DFT results

IrO2(110) on an Ag2SiS3(001) substrate was studied in r²SCAN+rVV10, where its shortest distance across equals 2.27 Å and its interface dipole equals 0.61 eV.

Within r²SCAN+rVV10, TiSi(110) on an InP(110) substrate is found to have a shortest distance across of 2.25 Å and an interface dipole of -0.37 eV.

Within r²SCAN+rVV10, Pd7Se4(100) on a TiS3(101) substrate, lattice match 2 is found to have a shortest distance across of 2.33 Å.

Within r²SCAN+rVV10, P-43m Cu3VS4(100) on R-3m RbLaO2(10-14) is found to have a shortest distance across of 1.82 Å.

Within r²SCAN+rVV10, NiSb(10-10) on a MgS(100) substrate is found to have a shortest distance across of 3.18 Å and an interface dipole of 0.386 eV.

Within r²SCAN+rVV10, cubic La(100) on a LiCl(100) substrate is found to have a shortest distance across of 3.06 Å and an interface dipole of 0.568 eV.

Within r²SCAN+rVV10, NbP(001) on a GaBO3(10-14) substrate is found to have a shortest distance across of 2.08 Å.

Within r²SCAN+rVV10, TiGe2(010) on an InAs(111)A substrate is found to have a shortest distance across of 2.66 Å and an interface dipole of -0.06 eV.